Calculated properties

Crystal & Symmetry & System & Method & Softest optical mode frequency at q = 0 (negative if unstable) [cm-1] \\
\hline
CdZn3Se3Te & Cm & -1.5% uniaxial strain along [001] & hybrid DFT (HSE06) & 35.56 \\